First-principles data

At the r2SCAN level, CaMg12Zn5 (Immm) shows a unit cell volume (36 atoms) of 765.7 Å³. At the r2SCAN level, La$_{3}$Ni$_{8}$Sc (R3m) shows a unit cell volume (hexagonal axes, 36 atoms) of 560.2 Å³. At the r2SCAN+rVV10 level, GeMo$_{2}$O$_{7}$ (P2/c) shows a unit cell volume (20 atoms) of 253.0 Å³. According to r2SCAN+U+rVV10, Cd$_{2}$Cl$_{9}$NiRb$_{3}$ (P-3m1) has a unit cell volume (15 atoms) of 388.6 Å³. At the r2SCAN level, MgN$_{3}$TaTi (C2/m) shows a unit cell volume (Z = 4) of 240.0 Å³ and a volume per atom of 10.00 Å³. At the PBE level, C$_{2}$NbTa (P-6m2) shows a unit cell volume (4 atoms) of 46.45 Å³. At the LDA level, 1T-S$_{2}$V (P-3m1) shows a unit cell volume of 46.58 Å³ and a number of formula units Z of 1. At the MACE-MPA-0 (machine-learned potential) level, Cu$_{4}$InSb (F-43m) shows a unit cell volume (Z = 4) of 376.6 Å³. At the r2SCAN+rVV10 level, Cl$_{6}$Na$_{3}$Y (Fddd) shows a unit cell volume of 2014 Å³, a number of formula units Z of 8 and a volume per atom of 25.17 Å³. At the r2SCAN+rVV10 level, GaPdS$_{3}$ (P2/c) shows a unit cell volume (Z = 16) of 1646 Å³. At the PET-MAD-S 1.6 (machine-learned potential) level, black P$_{2}$Zn shows a unit cell volume (24 atoms) of 470.9 Å³ and a volume per atom of 19.62 Å³. According to PBEsol, half-Heusler BiNiY has a unit cell volume (12 atoms) of 260.9 Å³. At the PBEsol level, MgTe (P6$_{3}$mc) shows a unit cell volume of 267.2 Å³ and a number of atoms in the cell of 8. At the r2SCAN+rVV10 level, BiTl (P4/mmm) shows a unit cell volume of 61.52 Å³ and a number of atoms in the cell of 2. According to PBEsol, WMnNiAl (F-43m) has a unit cell volume of 199.7 Å³, a number of atoms in the cell of 16 and a volume per atom of 12.48 Å³. According to PBEsol, Ge$_{2}$Pt (Fm-3m) has a unit cell volume of 215.9 Å³ and a number of atoms in the cell of 12. At the r2SCAN+rVV10 level, 4H-S$_{2}$Sn shows a unit cell volume (Z = 2) of 138.6 Å³ and a volume per atom of 23.10 Å³. According to SevenNet-l3i5 (machine-learned potential), Ag$_{2}$CoCuN$_{2}$Pb$_{4}$ (I4/mmm) has a unit cell volume of 420.8 Å³ and a number of formula units Z of 2. At the HSEsol level, KLi$_{3}$S$_{4}$Ti (P-43m) shows a unit cell volume of 222.3 Å³ and a number of formula units Z of 1. According to PBEsol, Br$_{6}$Cs$_{3}$Sb (Fm-3m) has a unit cell volume (Z = 4) of 1806 Å³. At the GFN1-xTB (tight binding) level, Nb (Im-3m) shows a unit cell volume of 38.15 Å³ and a number of atoms in the cell of 2. At the r2SCAN+rVV10 level, Th3UC4 (P4/mmm) shows a unit cell volume (8 atoms) of 146.4 Å³. At the r2SCAN level, N$_{6}$NbTaZr$_{4}$ (Pm) shows a unit cell volume of 138.6 Å³ and a number of formula units Z of 1. At the r2SCAN+rVV10 level, AlHf$_{3}$N (Cmcm) shows a unit cell volume (20 atoms) of 329.8 Å³.